Computed values

orthorhombic Rh5LaAs2 (Immm) by DFT (r2SCAN) -> electrical resistivity of a square nanowire 8 nm wide at room temperature (r2SCAN, with any SOC correction) 40.3 μΩ-cm, electron transport relaxation time τ_tr at room temperature (Drude model, r2SCAN, incl. any SOC correction) 10.6 fs, phonon-limited resistivity at 77 K from the Ziman formula (r2SCAN, including any spin-orbit correction) 6.59 μΩ-cm, r2SCAN plasma frequency 3.54 eV, temperature coefficient of the phonon-limited resistivity at room temperature (r2SCAN, with any spin-orbit correction) 0.354 % per K, ρ_max/ρ_min over directions (r2SCAN, SOC-corrected where applicable) 2.14